stannite Ag2CoSnS4, +0.8% biaxial strain in the (100) plane; r2SCAN; highest zone-centre vibration of the computed cell: 342.8 cm⁻¹; largest spin moment on one atom: 2.374 μB; energy relative to the unstrained cell: 0.426 meV/atom; mean in-plane stress, positive in tension: 0.384 GPa
TaNb3As2P2 (Cm); r2SCAN; highest zone-centre vibration of the computed cell: 384.1 cm⁻¹; energy of mixing from Nb2AsP and Ta2AsP in the Cm structure: -0.417 meV/atom
TiAuGa2 (P4/mmm); PET-MAD-S 1.6 (machine-learned potential); highest zone-centre vibration of the computed cell: 252.1 cm⁻¹
Mg4ZnS3Se2 (Cm); r2SCAN; highest zone-centre vibration of the computed cell: 361.6 cm⁻¹; energy of mixing from Zn5S3Se2 and Mg5S3Se2 in the Cm structure: 11.24 meV/atom